First-principles data

r2SCAN+DMFT at 600 K, paramagnetic run on Nb₃N₂ (R3̄c) finished: DMFT mass enhancement = 1.09, DMFT Sommerfeld coefficient per mole of formula units = 6.2 mJ/(mol K²), maximum DMFT instantaneous local moment √⟨m_z²⟩ = 1.64 μB, largest long-lived local moment along one axis in paramagnetic DMFT = 0.05 μB, gap in the paramagnetic DMFT spectral function = 0.0 eV